Computed values

LiBe2AlS4 [Pc], temperature: 500; DFT (r2SCAN); c-axis lattice thermal conductivity at 500 K from the Boltzmann transport equation with r2SCAN 14.14 W/m-K